DFT results

At the r2SCAN+rVV10 level, the Vac_Mg^{×} defect in rhombohedral Mg4SSe3 [R3m] (magnesium-rich environment) shows a defect formation energy of 5.75 eV.